Calculated properties

Formula	Symmetry	Method	Result
monoclinic Y₄Ga₅Si₂	P2/m	DFT-r2SCAN	mean Bader basin volume (Y) 16.6 Å³; mean Bader basin volume (Ga) 23.9 Å³; mean Bader basin volume (Si) 22.6 Å³
orthorhombic Bi	Cmmm	r2SCAN+rVV10	mean Bader basin volume (Bi) 34.0 Å³